Calculated properties

Fr₂NaYbF₆ [Fm3̄m]; DFT-r2SCAN; magnitude of the Yb spin magnetic moment with spin-orbit coupling 0.88 μ_B; total spin mag. moment incl. SO coupling 0.92 μB per formula unit
ordered In₀.₅Al₀.₅N [I4̄2d], (110) slab, N termination above InAl; DFT-r2SCAN; shift of the outer N atoms toward the vacuum, relative to the slab midplane 0.00 angstrom
calcium tartrate [C2/c]; r²SCAN+rVV10; E above hull 133 meV/atom; cohesion energy 5.23 eV/atom; mass per unit volume 2.28 g/cc
MnNbO4 [C2/m], at 600 K; r²SCAN+U; a-axis lattice thermal conductivity 4.6 W m-1 K-1; lattice thermal conductivity along [010] 5.0 W m-1 K-1; κL along c 2.6 W m-1 K-1
GeTaF₇ [P2₁]; r²SCAN+rVV10; average net Bader charge per Ge atom 1.62 e; average net Bader charge per Ta atom 3.27 e; average net Bader charge per F atom -0.70 e
C₉H₁₁N₃O₄ [P2₁]; r²SCAN+SOC; SOC-induced valence-band spin splitting 0.00 meV; conduction-electron spin splitting 0.00 meV
tetragonal potassium hexafluoroantimonate [P4₂/mcm], electron carriers; r²SCAN+SOC; absolute Seebeck coefficient S(T = 300 K) at doping level N = 1e+18 cm⁻³ -479 μV K⁻¹; absolute Seebeck coefficient S(T = 300 K) at doping level N = 1e+19 cm⁻³ -284 μV K⁻¹; absolute Seebeck coefficient S(T = 300 K) at doping level N = 1e+20 cm⁻³ -113 μV K⁻¹; absolute Seebeck coefficient S(T = 300 K) at doping level N = 1e+21 cm⁻³ -25 μV K⁻¹
Mn3Ag2 [I4/mmm]; DFT-PBEsol (remark: doubtful); lowest zone-centre optic mode frequency (negative when imaginary) 79.36 cm^-1